Calculated properties

compound, symmetry, functional, result
AlB₃N₃P, Cm, PBEsol, unit-cell volume 158.0 Å³; number of atoms in the cell 16
RaGeF₆, F4̄3m, r2SCAN, unit cell volume 565.8 Å³; number of atoms in the cell 32
CaMn₂O₄ marokite, -, r²SCAN+U, cell volume (28 atoms) 306.3 Å³
YIn4, P21/m, PBEsol, conventional cell volume (Z = 2) 242.0 Å³
BaAuZnGa₂, I4̄m2, PET-OMat-S (machine-learned potential), unit cell volume 233.5 Å³; number of atoms in the cell 10
Lu₂InSe, R3̄m, PET-MAD-S 1.6 (machine-learned potential), "volume of the unit cell (hexagonal axes, 12 atoms) 292.9 Å³; volume per atom 24.41 Å³"
BiPtTe, P3m1, r2SCAN, volume of the conventional unit cell (Z = 1) 79.74 Å³
ScW₂Al₄, I4/mmm, r2SCAN, cell volume 230.7 Å³; number of atoms in the cell 14
cubic SrNbO₃, -, revTPSS, conventional cell volume 66.33 Å³; number of atoms in the cell 5
Ag₂BiAsO₆, C2, PET-OMat-S (machine-learned potential), unit cell volume (Z = 2) 288.6 Å³
CdHg₂S₂Se, R3m, PET-OMAD-S (machine-learned potential), volume of the conventional unit cell (hexagonal axes) 472.0 Å³; number of formula units Z 3
magnesium silicon nitride (MgSiN₂), P3m1, SevenNet-0 (machine-learned potential), unit cell volume (Z = 1) 44.72 Å³
TlF₂, P6₃mc, r2SCAN, unit-cell volume 199.4 Å³; number of atoms in the cell 12; volume per atom 16.62 Å³
Nb₆V₇, R3̄m, r2SCAN, "cell volume (hexagonal axes, Z = 3) 613.1 Å³; volume per atom 15.72 Å³"
AuCuSnBi, P3m1, PET-OMAD-S (machine-learned potential), volume of the conventional unit cell (Z = 1) 86.63 Å³
CaAg₂Zn₂, I4/mmm, r2SCAN, volume of the unit cell (20 atoms) 403.1 Å³
V₄Ga₂C, Fd3̄m, r2SCAN, unit-cell volume (112 atoms) 1376 Å³
VSe, Cmcm, RPBE, cell volume V 153.5 Å³; number of atoms in the cell 8
WSSe, P3̄m1, PET-OMAD-S+D3(BJ) (machine-learned potential), conventional cell volume 105.6 Å³; number of formula units Z 2
Ag3SiTe4, Pmn21, PET-OMAD-S (machine-learned potential), cell volume (16 atoms) 472.4 Å³; volume per atom 29.52 Å³
NbIrCo₂, Amm2, r2SCAN, unit cell volume (16 atoms) 207.1 Å³
Li₂YScTe₄, P2/m, SevenNet-l3i5 (machine-learned potential), unit-cell volume (Z = 1) 219.6 Å³
Re3Ni, Pm-3m, r2SCAN, cell volume V 54.52 Å³; number of formula units Z 1
Ni5Ag, P4/mmm, PBEsol, unit cell volume (Z = 1) 68.74 Å³